Calculated properties

[r2SCAN+D4] MgCu2-type ZrV2: cell volume V (Z = 8) = 405.6 Å³
[DFT (LDA)] HfTe2 (space group P-3m1): unit cell volume (Z = 1) = 82.92 Å³, volume per atom = 27.64 Å³
[DFT (r2SCAN)] HgMg2SSe2 (space group P3m1): volume of the conventional unit cell (Z = 1) = 156.6 Å³, volume per atom = 26.10 Å³
[DFT (r2SCAN)] CaGe2As2 (space group P-1): unit cell volume (Z = 2) = 246.1 Å³, volume per atom = 24.61 Å³
[PET-OMat-S (machine-learned potential)] Pb2STe (space group R-3m): unit-cell volume (hexagonal axes) = 372.2 Å³, number of atoms in the cell = 12, volume per atom = 31.02 Å³
[DFT-PBE] TlAlS2 (space group C2/c): unit cell volume (Z = 4) = 458.4 Å³
[hybrid DFT (HSE06)] Mo2B3 (space group Imm2): unit-cell volume = 95.24 Å³, number of formula units Z = 2, volume per atom = 9.524 Å³
[DFT (r2SCAN)] Ba2SnGeO6 (space group P21): volume of the unit cell = 355.3 Å³, number of atoms in the cell = 20, volume per atom = 17.77 Å³
[MACE-MPA-0 (machine-learned potential)] BaPbOS (space group R3m): unit cell volume (hexagonal axes) = 299.9 Å³, number of formula units Z = 3
[DFT (r2SCAN)] Ni5P4 (space group P3m1): conventional cell volume = 231.3 Å³, number of formula units Z = 2, volume per atom = 12.85 Å³
[SevenNet-l3i5 (machine-learned potential)] SrMgO2 (space group I41/amd): conventional cell volume (Z = 4) = 223.0 Å³
[MACE-MPA-0 (machine-learned potential)] TaInO2 (space group R-3m): conventional cell volume (hexagonal axes) = 172.4 Å³, number of atoms in the cell = 12, volume per atom = 14.36 Å³
[r2SCAN+rVV10] MnGeO3 (space group R32) (remark: not the ground state): volume of the unit cell (hexagonal axes, Z = 6) = 307.4 Å³, volume per atom = 10.25 Å³
[DFT (LDA)] MgAl2Si2 (space group P-3m1): unit cell volume = 91.90 Å³, number of formula units Z = 1
[r2SCAN+rVV10] C10H16N2O4 (space group P21/c): cell volume V (64 atoms) = 553.6 Å³, volume per atom = 8.650 Å³
[r2SCAN+U] CuFeO3 (space group C2/m): volume of the unit cell = 248.0 Å³, number of formula units Z = 4